DFT results

1. YbAgGa2 [Pnma]: r²SCAN electric field gradient V$_{zz}$ at Ag 3.80 ×10²¹ V/m², η$_Q$(Ag) 0.06
2. iridium aluminum silicide IrAlSi$_6$ [R$\bar{3}$, no. 148]: r²SCAN theoretical density 4.80 g/cm^3, cohesive energy 4.69 eV per atom, DOS(E$_F$) 0.26 per eV per atom
3. VO2(M1) [P21/c], (010) surface, ending in O over V: r²SCAN surface formation energy 0.69 J/m²
4. B$_2$NiO$_6$Sn [R$\bar{3}$, no. 148]: r²SCAN+U magnetization 0.25 T
5. Fe-Ni-Rh compound FeNiRh$_6$ [P4/mmm, no. 123]: r²SCAN average volume of iron atoms by Bader partitioning 9.8 Å3, average volume of nickel atoms by Bader partitioning 10.3 Å3, average volume of rhodium atoms by Bader partitioning 14.4 Å3
6. Sc-Rh-Ga compound Sc$_2$Rh$_5$Ga [Pbam, no. 55]: r²SCAN ⟨q$_{Bader}$⟩(Sc) 1.59 e, ⟨q$_{Bader}$⟩(Rh) -0.71 e, ⟨q$_{Bader}$⟩(Ga) 0.35 e
7. YMn2Si3 [Cmcm, orthorhombic]: r²SCAN ρλ along the worst axis 40.1 ×10⁻¹⁶ Ω m²
8. ScGe2 [Cmcm], +3.38% shear strain between [100] and [001]: HSE mean density of states in a window of roughly ±0.2 eV centred on E$_F$ 0.318 states/eV per atom, E$_{strained}$ − E$_{unstrained}$ 5.440 meV/atom, shearing stress (τ) 2.899 GPa
9. ordered In$_{1.5}$Al$_{0.5}$F$_3$ [Fm$\bar{3}$m, no. 225]: r²SCAN occupation n_2p per F atom 5.6, barycentre of the filled part of the F 2p band referenced to the valence band edge E$_v$ -4.39 eV
10. C$_5$FeSe$_5$ [C2/c, no. 15]: r²SCAN direction-averaged hole mass m$_h$ (harmonic mean) 1.204 mₑ
11. Zr3GeO8(103) with a Cu2ZnGeS4(103) overlayer, coincidence cell 2: r²SCAN+rVV10 with HSE06 band edges valence band offset ΔE$_v$ (positive if lower in Zr$_3$GeO$_8$) 2.90 eV, conduction band offset ΔE$_c$ (positive if lower in Zr$_3$GeO$_8$) -1.15 eV
12. scandium indium nitride Sc$_4$InN$_3$ [P6$_3$/mmc, no. 194]: r²SCAN electric field gradient V$_{zz}$ at In -28.6 ×10²¹ V/m², η$_Q$(In) 0.00, abs(C$_Q$) for In 534 MHz, highest In NQR frequency 89.0 MHz